{"formula": "half-Heusler lithium zinc phosphide", "xc": "DFT (r2SCAN)", "volume of the unit cell (12 atoms) [Å³]": 185.9}
{"formula": "BaNH", "sg": "I4mm", "xc": "DFT (r2SCAN)", "volume of the unit cell [Å³]": 104.5, "number of formula units Z": 2, "volume per atom [Å³]": 17.42}
{"formula": "Pb₃ZrHf₂O₉", "sg": "P4/mmm", "xc": "PET-MAD-S 1.6 (machine-learned potential)", "cell volume V (15 atoms) [Å³]": 212.6}
{"formula": "orthorhombic BeSiN2", "sg": "Pna21", "xc": "DFT (r2SCAN)", "cell volume V [Å³]": 133.3, "number of formula units Z": 4}
{"formula": "LaPt₂Ga", "sg": "Pnma", "xc": "DFT (r2SCAN)", "unit cell volume (Z = 4) [Å³]": 317.4, "volume per atom [Å³]": 19.84}
{"formula": "TaPt₂", "sg": "Immm", "xc": "hybrid DFT (HSE06)", "unit cell volume (6 atoms) [Å³]": 94.13}
{"formula": "CaRh₂", "sg": "Fd3̄m", "xc": "OFR2", "volume of the conventional unit cell [Å³]": 416.0, "number of atoms in the cell": 24}
{"formula": "ordered Ge₀.₂₅Si₀.₇₅", "sg": "R3m", "xc": "GFN1-xTB (tight binding)", "volume of the unit cell (hexagonal axes, 12 atoms) [Å³]": 270.3, "volume per atom [Å³]": 22.53}